First-principles data

Fe2Ge3O8 (space group P43212); r²SCAN+U; ΔEf -1.77 eV per atom
SrAl5 (space group #191); r²SCAN; ΔEf -0.15 eV per atom
Cs4HfO4 (space group #12); N12 (remark: doubtful: it includes the strain energy of another functional's geometry); ΔEf -1.57 eV per atom
NiAu2Ga2 (space group #11); r²SCAN; ΔEf -0.22 eV per atom
Cs2ThMo3O12 (space group Pnnm); r²SCAN; ΔEf -2.57 eV per atom
Pt2As (space group #12); r²SCAN; ΔEf -0.23 eV per atom
La10Au3As8O10 (space group #87); r²SCAN; ΔEf -2.47 eV per atom
NaSc3Br8 (space group #36); r²SCAN+rVV10; ΔEf -1.84 eV per atom
ordered Mg0.25Zn0.75Te (space group #121); r²SCAN+rVV10; ΔEf -0.64 eV per atom
aluminium arsenide (space group #136); HSE; ΔEf -0.57 eV per atom [experimental value: AlAs (F-43m): formation enthalpy = -27.8 kcal/mol (298 K)]
Sr2Zn3CdGe2Si2 (space group C2); r²SCAN+SOC; ΔEf -0.35 eV per atom
KNa3O2 (space group P-4m2); r²SCAN; ΔEf -1.28 eV per atom
Rb2Al2PbSn (space group #99); MACE-MPA-0 (machine-learned potential); ΔEf -0.10 eV per atom
Fr2AgInF6 (space group #225); r²SCANh; ΔEf -2.63 eV per atom
zinc perrhenate (space group #164); r²SCAN+rVV10; ΔEf -1.74 eV per atom
Ba2La2O2SeS2 (space group #12); LDA; ΔEf -2.70 eV per atom
KAuS2O8 (space group #2); LDA (remark: doubtful: it includes the strain energy of another functional's geometry); ΔEf -1.46 eV per atom
ordered CaSn0.5Ge0.5Te2 (space group #10); HSE; ΔEf -0.93 eV per atom
TaPd5Cu2 (space group I4/mmm); r²SCAN; ΔEf -0.32 eV per atom
Pb3CdTeS3 (space group #47); HSE; ΔEf -0.46 eV per atom
LaNiGa3 (space group #119); AM05 (remark: doubtful: it includes the strain energy of another functional's geometry); ΔEf -0.57 eV per atom
ordered Hg0.6Zn0.4S (space group #119); MS-PBEl; ΔEf -0.33 eV per atom
Hf3B4 (space group #71); GGA-PBEsol; ΔEf -0.91 eV per atom
UMn2 (space group #227); r²SCAN; ΔEf 0.05 eV per atom
Pb3CdSn2Se6 (space group #38); GGA-PBEsol; ΔEf -0.48 eV per atom
NaTiWCo2As3 (space group #156); r²SCAN; ΔEf -0.49 eV per atom
TiP (space group R-3m), no spin; r²SCAN; ΔEf -1.28 eV per atom [experimental value: TiP (P63/mmc): formation enthalpy = -282.8 kJ/mol (298 K)]
KNaMoO2F4 (space group #129); r²SCAN+rVV10; ΔEf -2.64 eV per atom
Ba2SrCaSe4 (space group P2/m); revTPSS (remark: doubtful: it includes the strain energy of another functional's geometry); ΔEf -2.15 eV per atom
Ni2Ga3 (space group #164); r²SCAN+rVV10; ΔEf -0.43 eV per atom
Au6ZnSb (space group C2/m); r²SCAN; ΔEf -0.01 eV per atom
Fe13Co2 (space group #12); r²SCAN; ΔEf -0.07 eV per atom